- S5 Sc6 Si1 (#12): r2SCAN meta-GGA magnetic moment 0.00 μB/formula unit
- Sn1 Tl1 Y1 (#141): r²SCAN+rVV10 net moment per formula unit 0.00 μB
- Fe2 In3 Mn1 (#123): MS1 (remark: not the ground state) net magnetic moment 8.34 μB/formula unit
- CrB-type HfAl (#63): r2SCAN meta-GGA total spin moment 0.00 μB per formula unit
- Bi2 Cs2 Ge1 Sn1 (#156): DFT (PBE) net moment per formula unit 0.00 μB
- CoIr4Fe3 (I4/mmm): PBEsol+SOC (remark: another spin order may be lower) net magnetic moment 6.26 μB/formula unit
- H2 Ni3 Se1 (#139): DFT (PBEsol) net moment per formula unit 0.00 μB
- Co5 Hg1 (#65): mBEEF (remark: another spin order may be lower) total magnetization 8.66 μB per formula unit